Task: estimate the r²SCAN+rVV10 result for TlLuMg3S5 (Pmm2).
Answer: crystal density 5.01 g cm⁻³, E_hull (compound itself excluded from the hull) 41 meV atom⁻¹ and cohesive energy of the solid 4.43 eV atom⁻¹